DFT results

formula  symmetry  observed  theory  heat capacity at constant pressure at 300 K by a learned potential [J/(mol K)]
Y3Rh  Pnma  -  a learned potential, quasi-harmonic to first order, at constant pressure, on a structure that the potential relaxed and DFT didn't  98.4
tetragonal chalcocite (dicopper sulfide) (Cu2S)  -  Cu2S (phase not stated): heat capacity 18.24 cal/(mol K) (298 K)  a learned potential, quasi-harmonic to first order, at constant pressure, on a structure that the potential relaxed and DFT didn't  72.6